First-principles data

crystal & symmetry & case & theory & remark & formation energy [eV/atom] \\
\hline
NbMnB$_{4}$ & Pbam, No. 55 & - & r2SCAN & - & -0.45 \\
Hf2SnN MAX phase & P63/mmc & - & r2SCAN & - & -1.09 \\
Ge$_{3}$C$_{2}$ & Imm2, No. 44 & - & r2SCAN & - & 0.46 \\
Al$_{5}$P$_{2}$As$_{2}$Sb & R3m, No. 160 & - & PET-OMAD-S (machine-learned potential) & - & -0.39 \\
C10H8N2OS2 & P-1 & - & r²SCAN+rVV10 & - & 0.00 \\
BaSBr & Immm, No. 71 & - & r2SCAN & - & -2.16 \\
SrIr$_{3}$B$_{2}$ & P6/mmm, No. 191 & - & r2SCAN & - & -0.57 \\
Bi$_{2}$TeS$_{2}$ & Pnma, No. 62 & - & r²SCAN+D4 & - & -0.35 \\
Y$_{2}$Au$_{2}$Sn & Immm, No. 71 & - & MACE-MPA-0 (machine-learned potential) & - & -0.77 \\
YbAl$_{2}$Si$_{2}$ & P$\bar{3}$m1, No. 164 & - & r²SCAN+SOC & doubtful: it includes the strain energy of another functional's geometry & -0.41 \\
LaLiBi$_{2}$ & P4/nmm, No. 129 & - & HSE06 & - & -0.90 \\
PdAuCuSn$_{2}$ & P3m1, No. 156 & - & r2SCAN & - & -0.17 \\
TlNpWO$_{6}$ & C2/m, No. 12 & - & r2SCAN & - & -2.44 \\
Sr$_{8}$Au$_{2}$In & C2/m, No. 12 & - & r2SCAN & - & -0.38 \\
ZnPS3 & R-3 & sheet, 1 layer & BEEF-vdW & - & -0.43 \\
Pt3S5Se & R3 & - & rev-vdW-DF2 & - & -0.46 \\